Simulation summary

CaYBiSe<sub>4</sub> (P2/m) (calculated at 300 K) was studied in r2SCAN+rVV10, where its grain-interior phonon thermal conductivity parallel to a at 100 nm grain size equals 2.2 W m-1 K-1, its κ<sub>L</sub> ∥ b (within one 100 nm grain) equals 3.2 W m-1 K-1 and its κ<sub>L</sub> ∥ c (within one 100 nm grain) equals 1.7 W m-1 K-1.
Within r2SCAN+U, K<sub>3</sub>VF<sub>6</sub> (C2/m) (remark: has imaginary modes) is found to have a largest imaginary phonon frequency of -50 cm⁻¹, a highest phonon frequency ω<sub>max</sub> of 571 cm⁻¹ and a frequency of the highest longitudinal optical (LO) mode at the Γ point of 571 cm⁻¹.
CsCuSe<sub>2</sub> (Cmcm) was studied in r2SCAN+rVV10, where its volume equals 36.1 Å³ per atom.
Within r2SCAN+rVV10, RbCaBrCl<sub>2</sub> (P4/mmm) is found to have a m<sub>h</sub>* (ab plane) of 3.6 m_0 and a m<sub>h</sub>* (∥ c) of 1.1 m_0.
non-crystalline 51SiO<sub>2</sub>-49MgO (mol%) was studied in r2SCAN+rVV10 (remark: a learned potential made the glass), where its c<sub>v</sub> (harmonic, 100 K) equals 0.274 J g⁻¹ K⁻¹, its c<sub>v</sub> (harmonic, 150 K) equals 0.451 J g⁻¹ K⁻¹, its c<sub>v</sub> (harmonic, 200 K) equals 0.596 J g⁻¹ K⁻¹, its c<sub>v</sub> (harmonic, 250 K) equals 0.712 J g⁻¹ K⁻¹, its c<sub>v</sub> (harmonic, 300 K) equals 0.805 J g⁻¹ K⁻¹ and its c<sub>v</sub> (harmonic, 400 K) equals 0.937 J g⁻¹ K⁻¹.
Mg on the Cu site in Sr<sub>9</sub>Cu<sub>2</sub>Zn<sub>4</sub>O<sub>14</sub> (C2/m) (under the most favorable growth conditions for the defect) was studied in r2SCAN with HSE06 band edges (remark: further charges may be stable), where its E<sub>form</sub> (E<sub>F</sub> at midgap) equals 2.30 eV.
Hf5Al3C (P63/mcm) was studied in r2SCAN meta-GGA, where its minimum hafnium–carbon bond distance d<sub>min</sub> equals 2.31 Å, its shortest Hf–Hf distance equals 2.84 Å and its minimum hafnium–aluminum bond distance d<sub>min</sub> equals 2.85 Å.
langbeinite-type K<sub>2</sub>Mg<sub>2</sub>Be<sub>3</sub>F<sub>12</sub> was studied in DD-RSH-CAM, where its calculated energy band gap equals 14.48 eV.